First-principles data

Rb2In2As2O [C2/m] / TASK / onset of strong absorption (10 per μm): 2.870 eV / reflectance at 589 nm: 20.66 % / refractive index at 589 nm: 2.666 / extinction coefficient at 589 nm: 0.035 / refractive index at 193 nm: 1.627 / extinction coefficient at 193 nm: 2.059
CsAgBr₂ [P4/nmm] / PBEsol / energy of formation: -1.2 eV per atom
CsTlMn2Cl6 [C2/c] / r2SCAN+U+rVV10 / energy above hull: 107 meV/atom / density: 3.60 g/cm³ / formation energy with spin-orbit coupling: -1.607 eV/atom
Sr₂PtHfO₆ [P2₁/c], (010)-oriented surface, top layer 2 O, then Sr₂PtHfO₂ / r2SCAN / filled surface states above valence top: 0.34 eV / empty surface states below conduction bottom: 1.13 eV / tensile surface stress averaged over directions: 0.5 N/m
HgZn₂Se₃ [Cc], Se-on-Zn antisite defect, Wyckoff position 4a at (0.0, 0.42, 0.0), chemical potentials most favourable to the defect / r2SCAN+rVV10 with HSE06 band edges / formation energy with Fermi level in mid gap: 1.72 eV
bulk 2H-tungsten disulfide [P6₃/mmc], diffusion of interstitial He, neutral charge state / r2SCAN / migration barrier (within the (0 0 1) plane): 0.95 eV
ordered Hf₀.₈₇₅Ti₀.₁₂₅O₂ [P1], native O interstitial / r2SCAN with HSE06 band edges (remark: further charges may be stable) / transition level above valence band (+1/0): 1.24 eV / transition level below conduction band (+1/0): 3.51 eV / transition level above valence band (0/-2): 1.97 eV / transition level below conduction band (0/-2): 2.78 eV
Dy₆Mn₂₃ [Fm-3m] / r2SCAN / elastic constant (C11): 146 GPa / elastic constant (C12): 29.6 GPa / elastic constant (C44): 61.3 GPa
BaLaMg4Pt2 [Amm2] / r2SCAN / field gradient Vzz (Ba): -5.85 ×10²¹ V/m² / field gradient's asymmetry (Ba): 0.88 / quadrupole coupling size (Ba): 33.4 MHz / highest NQR line (Ba): 18.7 MHz / field gradient Vzz (La): 9.81 ×10²¹ V/m² / field gradient's asymmetry (La): 0.33
Ba₁₆GeO₁₇ [P2₁/m] / r2SCAN+rVV10 / bulk modulus: 68 GPa
fluorite calcium fluoride, defect pair of a Ca vacancy defect and a native F interstitial / HSE06 (remark: v_Ca–F_i(-3) may not be converged) / net spin moment (charge -3): 0 μB
Zn2PdO4 [Imma], at 300 K / r2SCAN / cubic forces at classical thermal displacements percent of harmonic: 16 / four phonon percent of heat carrying phonons scattering: 6 / tunnelling percent of conductivity: 2
B₂OS₂ [P-3m1] / HSE06 / volume: 14 Å³ per atom
Ga4AlP3Sb2 [R3m] / HSE06 / mean electron mass: 0.17 electron masses
Bi4O3Te3 [R3m] / HSE06 / theoretical band gap: 0.8 eV
ScTi₄N₅ [C2/m] / r2SCAN with the coupling to phonons / Sommerfeld coefficient γ in r2SCAN: 13.38 mJ/(mol K²)
Pb₃MgSnS₅ [R3m] / r2SCAN-L / volume: 24 Å³ per atom
BaSc2Te4 [Pnma], K on Ba's site / r2SCAN+rVV10 with HSE06 band edges / transition level above valence band (0/-1): 0.02 eV / transition level below conduction band (0/-1): 1.02 eV
Ba₃Sb₂O₇ [I4/mmm] / r2SCAN / permittivity at 633 nm (ε1): 1.3 / permittivity at 633 nm (ε2): 0.11
Pd₂Pt₂In [C2/c] / r2SCAN+DMFT at 600 K with a fixed double counting, paramagnetic / paramagnet's gap by DMFT: 0.0 eV / mass enhancement by DMFT: 1.00 / electronic heat capacity coefficient γ by DMFT, per formula unit: 6.2 mJ/(mol K²) / largest instantaneous local moment along one axis by DMFT: 0.68 μB / paramagnet's largest lasting local moment along one axis by DMFT: 0.00 μB
Ag2GeS3 [Cmc21], Al on Ge's site / r2SCAN with HSE06 band edges / transition level above valence band (+1/0): 0.06 eV / transition level below conduction band (+1/0): 1.58 eV / transition level above valence band (0/-1): 0.12 eV / transition level below conduction band (0/-1): 1.52 eV
C16H28MnN10O10 [P-1] / r2SCAN+rVV10 / other spins edge below the valence band top: 1.59 eV / other spins edge above the conduction band bottom: 0.00 eV
ZrAu4Zn3 [R-3m] / r2SCAN / bulk modulus: 130 GPa
TaW3Mo2N6 [Cm], neutral Ta-on-W antisite (site 3 of 3), 36-atom cell, from the pure elements / BEEF-vdW (remark: doubtful: it includes the strain energy of another functional's geometry) / defect formation energy: -2.2 eV